First-principles data

CdHgZn4Se2Te4 [P2] by Stillinger-Weber (force field) (remark: doubtful: it relaxed to a cell whose proportions differ from the given one's by over 8%) -> unit cell volume 317.2 Å³, number of formula units Z 1
Hf2AuNiCu2In2 [P-4m2] by SevenNet-l3i5 (machine-learned potential) -> unit cell volume (Z = 1) 135.3 Å³
CuC4N3 [Ima2] by rVV10 -> unit cell volume 447.5 Å³, number of formula units Z 4
La5Au2Ge2 [Cmce] by DFT-r2SCAN -> unit cell volume (Z = 4) 1043 Å³
Zn4Hg4TeSSe6 [Pm] by DFT-PBEsol -> unit cell volume 411.3 Å³, number of formula units Z 1
GeBi2Te4 [I-4m2] by DFT (LDA) -> unit cell volume 446.4 Å³, number of formula units Z 2, volume per atom 31.88 Å³
Na4BaSrCd2Sb4 [Pm] by DFT-PBEsol -> unit cell volume 355.0 Å³, number of formula units Z 1, volume per atom 29.58 Å³
LiPtO6Cl [P312] by PET-OMAD-S (machine-learned potential) -> unit cell volume 94.99 Å³, number of atoms in the cell 9
Cd2PbS3 [I4/mmm] by DFT-PBEsol -> unit cell volume 261.3 Å³, number of formula units Z 2
Hf3C2S [P63/mmc] by DFT-r2SCAN -> unit cell volume 169.2 Å³, number of formula units Z 2
Ba2Cu2RuO6 [C2/m] by DFT-r2SCAN -> unit cell volume (Z = 2) 311.3 Å³
LaCuTe2 [P2_1/c] by DFT-r2SCAN -> unit cell volume 453.4 Å³, number of atoms in the cell 16, volume per atom 28.34 Å³
antiferroelectric KCN by rVV10 -> unit cell volume 130.9 Å³, number of atoms in the cell 6
Ag2WBr6 [R-3] by r²SCAN+rVV10 -> unit cell volume (hexagonal axes) 720.9 Å³, number of formula units Z 3
Ti3WCN2 [Imm2] by DFT-r2SCAN -> unit cell volume (Z = 2) 153.5 Å³, volume per atom 10.96 Å³
YW2Ga4 [I4/mmm] by DFT-r2SCAN -> unit cell volume (14 atoms) 234.5 Å³
2H β-GaSe by HSE06+D3 -> unit cell volume 188.1 Å³, number of formula units Z 4
InSbTe2 [Cm] by N12-SX -> unit cell volume 272.5 Å³, number of formula units Z 2, volume per atom 34.07 Å³
RhO2 [R-3m] by rVV10 -> unit cell volume (hexagonal axes) 106.7 Å³, number of formula units Z 3
RbK2TlCl4 [P2/m] by WC -> unit cell volume (Z = 1) 254.5 Å³
B2 VRu [Pm-3m] by DFT-PBE -> unit cell volume (Z = 1) 27.11 Å³
K3Pb3BiO6 [R3] by DFT-r2SCAN -> unit cell volume (hexagonal axes, Z = 3) 914.9 Å³
Li4GeSe4 [Fmm2] by DFT-r2SCAN -> unit cell volume 796.0 Å³, number of formula units Z 4
Ga2AlB2Sb5 [R3m] by r²SCAN+rVV10+SOC -> unit cell volume (hexagonal axes) 727.6 Å³, number of atoms in the cell 30